{"compound": "Sc5Co4Rh", "space_group": "P4/mmm", "method": "r²SCAN", "cell volume V (Z = 1) [Å³]": 156.9, "volume per atom [Å³]": 15.69}
{"compound": "BaCu2CdF8", "space_group": "I422", "method": "r²SCAN", "cell volume V [Å³]": 338.6, "number of atoms in the cell": 24}